Calculated properties

[r2SCAN+rVV10] Li6HgBi (space group P4/mmm): cell volume (8 atoms) = 141.8 Å³, volume per atom = 17.73 Å³
[DFT (r2SCAN)] NaPbNdRhO6 (space group P21): unit cell volume = 254.2 Å³, number of formula units Z = 2, volume per atom = 12.71 Å³